First-principles data

compound	space group	theory	result
Nb3Mo7	C2/m, no. 12	r²SCAN+rVV10	cell volume V 322.8 Å³; number of atoms in the cell 20
LiYbPb	P-6m2, no. 187	DFT (PBEsol)	unit cell volume 215.7 Å³; number of formula units Z 3
Al3AsO6	R3, no. 146	r²SCAN+rVV10	volume of the unit cell (hexagonal axes, Z = 6) 625.8 Å³
BaSrBiSbO6	R3	SCAN	unit-cell volume (hexagonal axes) 457.1 Å³; number of atoms in the cell 30
InGaAl3P5	R3m, no. 160	PET-MAD-S 1.6 (machine-learned potential)	unit cell volume (hexagonal axes) 643.7 Å³; number of formula units Z 3
beryllium difluoride	I-43m, no. 217	r2SCAN meta-GGA	volume of the conventional unit cell 575.6 Å³; number of formula units Z 12
Au8Sn	I4/mmm, no. 139	MS-B86bl	unit-cell volume (Z = 2) 317.6 Å³; volume per atom 17.64 Å³
Sn2Bi2Te2S3	Cm, no. 8	DFT (PBEsol)	unit cell volume (18 atoms) 530.8 Å³